First-principles data

Within r²SCAN, trigonal ordered ZnS0.5Te0.5 [No. 156] is found to have a unit-cell volume of 191.6 Å³ and a number of atoms in the cell of 8.

Within r2SCAN+rVV10, orthorhombic KBiThS4 [No. 36] is found to have a unit cell volume (Z = 4) of 773.6 Å³.

rhombohedral InGa2Al3Sb6 [No. 146] was studied in PET-MAD-S 1.6+D3(BJ) (machine-learned potential), where its volume of the unit cell (hexagonal axes) equals 1068 Å³ and its number of atoms in the cell equals 36.

hexagonal AsSeBr [No. 186] was studied in HSE06+D3, where its unit-cell volume equals 155.6 Å³, its number of formula units Z equals 2 and its volume per atom equals 25.93 Å³.